Simulation summary

r²SCAN run on ordered GeS₀.₂₅Se₀.₂₅Te₀.₅ (R3m), at 4.5 gigapascals finished: relative volume variation = -10.16 %
r2SCAN+D3(BJ) run on SnTaZrS₆ (P3m1), at 3 gigapascals finished: relative volume variation = -6.633 %
r²SCAN run on ordered Mg₀.₇₅Zn₀.₂₅O (P-6m2), at 1.5 gigapascals finished: relative volume variation = -1.004 %
r²SCAN run on TiNbWAl (P4mm), at 2.5 GPa finished: relative volume variation = -1.440 %